Calculated properties

ScAuOSe (P222₁) / r2SCAN / E_f -1.95 eV/atom